At the r2SCAN+D4 level, CdUO4 (space group R-3m) shows a unit cell volume (hexagonal axes, 18 atoms) of 224.8 Å³.